DFT results

Q: What does HSE06 give for Li6GeI8 (Fm-3m)?
A: The calculated minimum direct band gap is 3.64 eV, the calculated E_g (with SOC) is 3.25 eV and the calculated smallest direct gap including spin–orbit coupling (SOC) is 3.53 eV.

Q: What does HSE06 give for Co₂(TeO₃)Cl₂ (P2₁/m)?
A: The calculated minimum direct band gap is 4.18 eV and the calculated E_g (with SOC) is 4.11 eV.